compound	symmetry	theory	result
Sr₂As	Pnnm	r²SCAN+rVV10	mean Bader charge on strontium atoms 1.15 e; mean Bader charge on arsenic atoms -2.30 e
HgCs₂GeCl₆	Fm3̄m	r²SCAN+rVV10	mean Bader charge on cesium atoms 0.88 e; mean Bader charge on mercury atoms 0.91 e; mean Bader charge on germanium atoms 1.22 e; mean Bader charge on chlorine atoms -0.65 e